According to DFT-PBEsol, orthorhombic Cs2PbCdBr5Cl in Pmmm, orthorhombic has a cell volume V (Z = 1) of 362.3 Å³.
According to revPBE0, trigonal BaSr2Bi2 in P-3m1, trigonal has a cell volume V (Z = 1) of 228.5 Å³.
According to r²SCAN+rVV10, orthorhombic Sr2(CN2)F2 in Cmce, orthorhombic has a cell volume V (28 atoms) of 411.9 Å³.
At the r²SCAN+rVV10 level, Mn6C2O in P42/mnm shows a cell volume V (18 atoms) of 196.2 Å³.